Computed values

Mg1 O6 V3 (P1, #1) by r2SCAN+U → electron effective mass at 7° from the normal to the ac plane 2.1 m_0, m$_{e}$* at 42° from the ab-plane normal 7.7 m_0, electron effective mass m$_{e}$* at 34° from a 29 m_0
Li1 O3 Rb1 Th1 (Cmcm, #63) by r²SCAN → conduction-band effective mass along a 0.46 m_0, electron effective mass along b 0.52 m_0, electron effective mass along c 0.63 m_0
Cl2 Cs1 O3 Se1 Tm1 (P2$_{1}$/c, #14) by r²SCAN → electron effective mass along b 3.0 m_0, conduction-band effective mass along a 4.3 m_0
O7 S2 Sr2 (Cm, #8) by r²SCAN → electron effective mass m$_{e}$* at 20° to [10−1] 1.3 m_0, electron effective mass along b 1.4 m_0, electron effective mass m$_{e}$* at 11° to [101] 3.9 m_0
abhurite (Sn$_{21}$O$_{6}$(OH)$_{14}$Cl$_{16}$) by r²SCAN → electron eff. mass (ab plane) 5.6 m_0, electron effective mass along c 1.4 m_0
NaCuBr4 (P21/c) by r2SCAN+rVV10 → m$_{e}$* at 6° from the ab-plane normal 0.63 m_0, electron effective mass m$_{e}$* at 6° from a 0.97 m_0, electron effective mass along b 2.4 m_0
Ba2 Fe2 O5 (C2/c, #15) by r2SCAN+U → electron effective mass along b 26 m_0, effective mass of conduction electrons along a direction inclined 12° to the reciprocal lattice vector a* 28 m_0, electron effective mass at 12° from the c axis 34 m_0
AcNpTiO6 (P312) by r²SCAN → electron eff. mass (ab plane) 4.3 m_0, electron effective mass along c 14 m_0